crystal	space group	theory	B_0 [GPa]
Rh4HoSi2	Pnma	r2SCAN	201